Computed values

r2SCAN gives CdAl2GeN4 in Cmc21 a magnetic moment per atom of 0.00 μB/atom. PBEsol gives NaInO2 in R-3m (-2.25% uniaxial strain along [0001]) an average strain perpendicular to the loading direction of 0.363 %. r2SCANh gives Ca7Zr3Sb2O18 in P1 a volume of 12.8 Å3/atom. r2SCAN predicts that KNO3 in R3m has an electronic contribution to the dielectric constant of 2.17, a lowest optical phonon frequency at Γ of 122 1/cm and a highest Γ-point phonon frequency including LO–TO splitting of 1465 1/cm.